Calculated properties

Zr<sub>8</sub>Co<sub>3</sub>Pd in C222
functional: r²SCAN
E above hull: 53 meV per atom
cohesive energy: 5.55 eV atom⁻¹
density of states at the Fermi level: 1.00 per eV per atom
γ<sub>bare</sub>: 28.3 mJ/(mol K²)
density: 7.39 g/cc

Ca<sub>2</sub>Mg<sub>3</sub>Cu<sub>4</sub> in C2/m
functional: r²SCAN
E above hull: 61 meV per atom
cohesive energy: 2.83 eV atom⁻¹
density of states at the Fermi level: 0.37 per eV per atom
γ<sub>bare</sub>: 7.92 mJ/(mol K²)
density: 3.80 g/cc

HfNiAs in Pnma
functional: r²SCAN
E above hull: 23 meV per atom
cohesive energy: 5.47 eV atom⁻¹
density of states at the Fermi level: 0.44 per eV per atom
γ<sub>bare</sub>: 3.12 mJ/(mol K²)
density: 11.56 g/cc
formation enthalpy with spin-orbit coupling: -0.843 eV atom⁻¹

Al8Cu4Sm in No. 139
functional: r²SCAN
E above hull: 0.0 meV per atom
density of states at the Fermi level: 0.24 per eV per atom
γ<sub>bare</sub>: 7.5 mJ/(mol K²)
density: 5.24 g/cc

Ba<sub>2</sub>RhAu in Amm2
functional: r²SCAN
E above hull: 40 meV per atom
cohesive energy: 3.70 eV atom⁻¹
density of states at the Fermi level: 0.22 per eV per atom
γ<sub>bare</sub>: 2.04 mJ/(mol K²)
density: 7.73 g/cc
formation enthalpy with spin-orbit coupling: -0.469 eV atom⁻¹

Y5Ge2Sb in I4/mcm
functional: r²SCAN
E above hull: 45 meV per atom
cohesive energy: 4.81 eV atom⁻¹
density of states at the Fermi level: 0.66 per eV per atom
γ<sub>bare</sub>: 12.40 mJ/(mol K²)
density: 5.63 g/cc
formation enthalpy with spin-orbit coupling: -0.946 eV atom⁻¹

Ca<sub>2</sub>PtAlO<sub>6</sub> in P2<sub>1</sub>/c
functional: r²SCAN
E above hull: 42 meV per atom
cohesive energy: 5.41 eV atom⁻¹
density of states at the Fermi level: 0.43 per eV per atom
γ<sub>bare</sub>: 10.2 mJ/(mol K²)
density: 6.12 g/cc
formation enthalpy with spin-orbit coupling: -2.381 eV atom⁻¹

HfMnSi in P4/nmm
functional: r²SCAN
E above hull: 40 meV per atom
cohesive energy: 5.44 eV atom⁻¹
density of states at the Fermi level: 0.52 per eV per atom
γ<sub>bare</sub>: 3.69 mJ/(mol K²)
density: 9.37 g/cc
formation enthalpy with spin-orbit coupling: -0.686 eV atom⁻¹

Sc<sub>2</sub>NiCu in Fm-3m
functional: r²SCAN
E above hull: 5 meV per atom
cohesive energy: 4.51 eV atom⁻¹
density of states at the Fermi level: 0.69 per eV per atom
γ<sub>bare</sub>: 6.48 mJ/(mol K²)
density: 5.42 g/cc

HfRhSn in P-62m
functional: r²SCAN
E above hull: 17 meV per atom
cohesive energy: 5.78 eV atom⁻¹
density of states at the Fermi level: 0.25 per eV per atom
γ<sub>bare</sub>: 1.74 mJ/(mol K²)
density: 11.86 g/cc
formation enthalpy with spin-orbit coupling: -0.755 eV atom⁻¹

Ti<sub>2</sub>RhAl in F-43m
functional: r²SCAN
E above hull: 72 meV per atom
cohesive energy: 5.26 eV atom⁻¹
density of states at the Fermi level: 0.75 per eV per atom
γ<sub>bare</sub>: 7.12 mJ/(mol K²)
density: 6.18 g/cc

Sc<sub>2</sub>AgZn<sub>16</sub> in R3m
functional: r²SCAN
E above hull: 2 meV per atom
cohesive energy: 2.02 eV atom⁻¹
density of states at the Fermi level: 0.29 per eV per atom
γ<sub>bare</sub>: 13.1 mJ/(mol K²)
density: 7.22 g/cc

Y<sub>6</sub>PtBi<sub>2</sub> in P-62m
functional: r²SCAN+rVV10
E above hull: 9 meV per atom
cohesive energy: 5.01 eV atom⁻¹
density of states at the Fermi level: 0.55 per eV per atom
γ<sub>bare</sub>: 11.70 mJ/(mol K²)
density: 7.52 g/cc
formation enthalpy with spin-orbit coupling: -0.845 eV atom⁻¹

Zr<sub>3</sub>ZnO in Cmcm
functional: r²SCAN
E above hull: 0.0 meV per atom
cohesive energy: 5.61 eV atom⁻¹
density of states at the Fermi level: 0.63 per eV per atom
γ<sub>bare</sub>: 7.35 mJ/(mol K²)
density: 6.96 g/cc

BaCuF<sub>6</sub> in R-3m
functional: r²SCAN
E above hull: 37 meV per atom
cohesive energy: 3.83 eV atom⁻¹
density of states at the Fermi level: 0.36 per eV per atom
γ<sub>bare</sub>: 6.80 mJ/(mol K²)
density: 4.73 g/cc

Ti<sub>5</sub>Ir<sub>3</sub> in P4/mmm
functional: r²SCAN
E above hull: 18 meV per atom
cohesive energy: 6.41 eV atom⁻¹
density of states at the Fermi level: 0.56 per eV per atom
γ<sub>bare</sub>: 10.48 mJ/(mol K²)
density: 11.18 g/cc
formation enthalpy with spin-orbit coupling: -0.803 eV atom⁻¹